First-principles data

[r2SCAN] α-Al2O3 in R-3c, Mg on Al's site next to Zn on Al's site: lowest calculated energy vs. the NN pair (charge -2, separation 3.85 Å) = -0.18 eV